Computed values

compound, space group, system, theory, remark, result, measured
Mg₀.₈₇₅Cu₀.₁₂₅O, Fm3̄m, chemically disordered alloy, HSE, -, calculated band gap 3.39 eV, -
Cu₃BiS₄, Pmn2₁, 300 K, r²SCAN, "metallic, and in good metals electrons carry most of the heat; the lattice part leaves out scattering by electrons, so may be too high", lattice thermal conductivity within one 100 nm grain (a) 1.1 W/(m K); lattice thermal conductivity within one 100 nm grain (b) 0.74 W/(m K); lattice thermal conductivity within one 100 nm grain (c) 1.1 W/(m K), -
AlAuNb₄C₂, P6̄m2, -, PET-MAD-S 1.6 (machine-learned potential), -, shear modulus (Hill average) 83.64 GPa; Young's modulus (Hill average) 217.3 GPa; elastic constant C11 282.9 GPa; elastic constant C12 102.7 GPa; elastic constant C13 143.0 GPa; elastic constant C33 283.2 GPa, -
bixbyite Lu₂O₃, -, "point defect V(O), growth conditions most conducive to defect formation", r2SCAN with HSE06 band edges, -, formation energy with Fermi level in mid gap -0.75 eV, -
RhFeTi₂Sb₂ (0001), R3m, Ti termination above Rh, r²SCAN, -, work function 3.56 eV, -
CuTiSiAs, P4/nmm, -, r²SCAN, -, unscreened plasma energy of free electrons 3.15 eV; least unscreened plasma energy over polarisations 2.11 eV; lowest plasmon 18.90 eV; sunlight absorbed by an opaque piece 47 %; daylight through a 10 nm film 24 %; width of hyperbolic range 0.00 eV, -
SnTi₂HfS₈, P3m1, at 1 GPa, HSE06+D3, -, lattice constant a 3.506 Å; lattice constant c 23.36 Å; density 4.337 g/cm³; mean distance to the nearest neighbour 2.472 Å; shortest distance from Hf to its first shell of neighbours 2.505 Å; longest distance from Hf to its first shell of neighbours 2.506 Å, -
Ag5Au6Sb, Immm, 121Sb Mössbauer spectrum, r²SCAN, -, isomer shift against InSb (Sb) -2.57 mm/s; quadrupole coupling (Sb) -3.21 mm/s; field gradient Vzz (Sb) 7.33 ×10²¹ V/m²; field gradient's asymmetry (Sb) 0.39, -
Ga₂Pd₄ZrSc, P6̄m2, -, r²SCAN, -, states at the Fermi level 0.63 per eV per atom, -
Si₂CN₄, Aea2, "point defect O(N), site 8b, x/a = 0.03, y/b = 0.09, z/c = 0.06", r2SCAN with HSE06 band edges, -, transition level above valence band (+1/0) 2.68 eV; transition level below conduction band (+1/0) 3.09 eV; transition level above valence band (0/-1) 3.83 eV; transition level below conduction band (0/-1) 1.94 eV, -
BaRh2GaSn, I4mm, 119Sn Mössbauer spectrum, r²SCAN, -, isomer shift against CaSnO3 or SnO2 (Sn) 1.89 mm/s; quadrupole splitting (Sn) -0.25 mm/s; field gradient Vzz (Sn) 2.97 ×10²¹ V/m²; field gradient's asymmetry (Sn) 0.00, -
YGeTe3, Cmc21, -, "a learned potential, on a structure that the potential relaxed and DFT didn't", -, "volume by a learned potential, on a structure that it relaxed and DFT didn't 32.98 Å³ per atom; formation energy by a learned potential, on a structure that it relaxed and DFT didn't -0.873 eV per atom; energy above rivals by a learned potential, on a structure that it relaxed and DFT didn't 6 meV per atom", -
HgMg₄I₈, C2/m, -, r2SCAN+rVV10, -, mean Bader basin volume (Mg) 6.5 Å³; mean Bader basin volume (Hg) 46.3 Å³; mean Bader basin volume (I) 47.1 Å³, -
HgH₂F₅, P1, -, r2SCAN+rVV10, -, energy above hull 81 meV/atom; cohesive energy 2.65 eV/atom; density 5.29 g/cm³; formation energy with spin-orbit coupling -1.421 eV/atom, -
SnLu₃C, Pm3̄m, -, r²SCAN, "metallic, and in good metals electrons carry most of the heat", electronic thermal conductivity by Wiedemann Franz at 300 K 25 W/(m K); bulk over shear modulus 1.25; longitudinal sound speed 4.41 km/s; transverse sound speed 2.74 km/s; mean sound speed 3.02 km/s; Debye temperature 325 K; minimum lattice thermal conductivity 0.72 W/(m K), -
Ag(111) on LaGaO3(120) (orthorhombic perovskite structure), -, -, r2SCAN+rVV10, this method failed a lab check: a work of adhesion's change between two substrates, work of separation 0.790 J/m²; work of adhesion (at most twice the metal's surface energy) 0.788 J/m²; contact angle 111 degrees, -
Zn₂CaF₆, P3̄1m, conduction-band electrons, HSE06 + SOC, -, highest power factor over relaxation time (300 K) 3.1 ×10¹⁰ W/(m K² s); highest power factor over relaxation time (600 K) 8.6 ×10¹⁰ W/(m K² s); highest power factor over relaxation time (900 K) 16 ×10¹⁰ W/(m K² s), -
Zn₂AuSrSi, Imm2, -, r²SCAN, -, field gradient Vzz (Sr) 1.08 ×10²¹ V/m²; field gradient's asymmetry (Sr) 0.69; quadrupole coupling size (Sr) 7.93 MHz; highest NQR line (Sr) 1.27 MHz; field gradient Vzz (Si) 1.78 ×10²¹ V/m²; field gradient's asymmetry (Si) 0.51, -
B1 InN, -, -0.5% axial strain in the [111] direction, HSE, -, "calculated smallest direct gap 1.931 eV; energy relative to the unstrained cell 0.328 meV/atom; uniaxial stress, positive in tension -1.682 GPa", unstrained InN (P63mc): band gap 0.69 eV
In₃Cu₂Y₃, P6̄2m, -, r²SCAN, -, "electrons per atom (filled shells, In 5p) 2.3; band centre from the Fermi level (filled shells, In 5p) -2.27 eV", -
B3N2As, P3m1, on the lattice of B3N2P, GGA-PBEsol, -, lowest optical phonon at the zone centre (negative if imaginary) 170.2 cm⁻¹, -
junction between In₀.₄₃₇₅Al₀.₅₆₂₅P and AlAs grown on AlAs(001), -, -, HSE06 + SOC, -, hole barrier from the first layer into the second -0.236 eV; calculated first layer's gap 2.153 eV; calculated second layer's gap 1.992 eV, -
Gd on GaN(0001), -, -, r²SCAN, -, interface energy -3.22 J/m², -
ordered In₀.₄Ga₀.₄Al₀.₂As, Imm2, -, r²SCAN, -, volume 24.9 Å³/atom, -
Zn₂MoO₇Te, P2₁, -, r²SCAN, signs depend on the cell's orientation, piezoelectric stress coefficient (e14) 0.32 C/m²; piezoelectric stress coefficient (e16) -0.07 C/m²; piezoelectric stress coefficient (e21) 0.11 C/m²; piezoelectric stress coefficient (e22) -0.13 C/m²; piezoelectric stress coefficient (e23) 0.23 C/m²; piezoelectric stress coefficient (e25) 0.21 C/m², -
BiGaIn₄, Immm, -, r²SCAN, -, mean Bader basin volume (In) 27.5 Å³; mean Bader basin volume (Ga) 19.8 Å³; mean Bader basin volume (Bi) 34.4 Å³, -
ordered Mg₀.₂Cd₀.₈Se, I4̄, point defect Mnᵢ, "the study of a defect (r2SCAN+rVV10, against HSE06's band edges)", -, "defect's formation energy in mid-gap, under the growth that favours it 0.23 eV; interstitial's formation energy in mid-gap, from its element -0.17 eV", -
YCo2Si2, I4/mmm, on the lattice of CaCo2Si2, r²SCAN, -, lowest optical phonon at the zone centre (negative if imaginary) 169.6 cm⁻¹, -
CuYRbCl₅, C2/c, -, r2SCAN+rVV10, -, electron mass (at 6° from c) 0.62 m_e; electron mass (along b) 1.7 m_e; electron mass (at 6° from the normal to the bc plane) 1.8 m_e, -
MnIrPt6, I4/mmm, +1.2% biaxial strain in the (001) plane, GGA-PBEsol, -, volume 14.8 Å³/atom, -
Co₃Ni₃S₈, R3̄m, -, r²SCAN, -, mean Bader charge (Ni) 0.60 e; mean Bader charge (Co) 0.77 e; mean Bader charge (S) -0.51 e, -
Lu₂O₄, C2/m, "point defect C(O), 4i Wyckoff site with reduced coordinates (0.4, 0, 0.55)", r2SCAN with HSE06 band edges, -, emission width at 300 K (hole capture at charge -2) 0.61 eV, -